Simulation summary

Compound	Symmetry	Theory	Remark	Theoretical blueshift of the absorption onset from the bandgap [eV]	Direct absorption onset at α = 10 μm⁻¹ [eV]	Direct absorption coefficient at 589 nm [per μm]	Maximum theoretical PV efficiency for a 0.5-micrometer-thick absorber (direct absorption only) [%]
CdZnTe₂	I4̄2d, no. 122	r²SCAN+rVV10 shifted to the HSE06 gap	-	0.05	3.04	2.7	23.3
Rb₃Al₂P₃	P2₁/m, no. 11	r²SCAN+rVV10 shifted to the HSE06 gap	-	0.13	2.99	0.00	11.8
Rb₂Cr₂SnSe₆	C2/m, no. 12	r²SCAN+rVV10 shifted to the HSE06 gap	-	0.31	2.21	1.1	18.1
MoP₄O₁₂	P1̄, no. 2	r²SCAN+U shifted to the HSE06 gap	-	0.36	3.14	0.00	3.4
Rb₄CuAuP₂	C2/m, no. 12	r²SCAN+rVV10 shifted to the HSE06 gap	-	0.53	2.47	0.51	19.2
RbLi₆IrO₆	R3̄m, no. 166	r²SCAN shifted to the HSE06 gap	-	0.11	1.84	6.0	19.1
Sr₃Al₂MoO₉	P3̄m1, no. 164	r²SCAN shifted to the HSE06 gap	-	0.28	3.83	0.00	5.2
C₉H₆Br₂Cl₂N₄O₂	P1̄, no. 2	r²SCAN+rVV10 shifted to the HSE06 gap	-	0.12	3.51	3.9	14.6
Mn₂FeSnO₆	P1, no. 1	r²SCAN+U shifted to the HSE06 gap	-	0.15	1.95	18	22.7
Mg₂Te₃	C2/c, no. 15	r²SCAN+rVV10 shifted to the HSE06 gap	-	0.28	2.28	0.00	16.6
AgMoF₆	P1̄, no. 2	r²SCAN+U shifted to the HSE06 gap	-	0.22	2.65	0.88	17.9
K₃SmHo₂Te₆	C2/m, no. 12	r²SCAN+rVV10 shifted to the HSE06 gap	4f levels left out	0.96	2.94	0.00	4.0
Rb₄IrO₄	I4/m, no. 87	r²SCAN shifted to the HSE06 gap	-	0.04	3.09	0.00	3.1
RaCd₂P₂	P3̄m1, no. 164	r²SCAN+rVV10 shifted to the HSE06 gap	-	0.10	2.26	7.9	30.2
Na₄Au₂SbAs	Amm2, no. 38	r²SCAN shifted to the HSE06 gap	-	0.28	1.20	22	21.7
LiTlFeCl5	C2/c	r²SCAN+U+rVV10 shifted to the HSE06 gap	-	0.03	2.91	0.00	8.3
TiPN₃	Amm2, no. 38	r²SCAN shifted to the HSE06 gap	-	0.61	2.87	0.68	16.6
C₂₂H₁₃BrO₃	P1̄, no. 2	r²SCAN+rVV10 shifted to the HSE06 gap	-	0.03	2.62	0.00	12.6
KNpPuCl₆	P3̄1c, no. 163	r²SCAN+rVV10 shifted to the HSE06 gap	-	0.02	1.50	3.0	31.5
Ba₃Al₂P₄	Pnma, no. 62	r²SCAN+rVV10 shifted to the HSE06 gap	-	0.15	2.67	0.43	17.8
NaTl₂MnCl₆	I4/m, no. 87	r²SCAN+U+rVV10 shifted to the HSE06 gap	-	0.10	2.84	2.5	25.1
Cs2WI2Cl4	I4/mmm	r²SCAN+U+rVV10 shifted to the HSE06 gap	-	1.92	3.45	0.20	3.7
La₃N₂Cl₃	Cmcm, no. 63	r²SCAN+rVV10 shifted to the HSE06 gap	-	0.60	4.03	0.00	3.7
Ba₂CoTaO₆	I4/mmm, no. 139	r²SCAN+U shifted to the HSE06 gap	-	0.06	2.88	0.00	9.4
Rb₂CaCeS₄	P2/m, no. 10	r²SCAN+rVV10 shifted to the HSE06 gap	-	0.43	3.03	0.00	9.8
SrLaO₂(O₂)	Cm, no. 8	r²SCAN shifted to the HSE06 gap	-	0.32	2.16	2.8	17.0
Tl₂LaYS₄	P2/m, no. 10	r²SCAN+rVV10 shifted to the HSE06 gap	-	0.94	3.76	0.00	2.9
Bi₂TeSCl₂	P3m1, no. 156	r²SCAN+rVV10 shifted to the HSE06 gap	-	0.09	2.77	1.0	20.9
Ba₂Sr₂Bi₂S	I4/mmm, no. 139	r²SCAN shifted to the HSE06 gap + spin-orbit coupling	-	0.11	1.51	24	20.1
KMnVCl₆	P312, no. 149	r²SCAN+U+rVV10 shifted to the HSE06 gap	-	0.17	4.72	0.00	6.8
CdFe₂I₈	C2/m, no. 12	r²SCAN+U+rVV10 shifted to the HSE06 gap	-	0.08	2.25	0.45	19.3
SrCaMgSbP	Cmc2₁, no. 36	r²SCAN+rVV10 shifted to the HSE06 gap	-	0.18	2.70	3.2	23.9